Calculations on ZrCo₂Ge in Immm with HISS yield a conventional cell volume of 111.5 Å³ and a number of atoms in the cell of 8.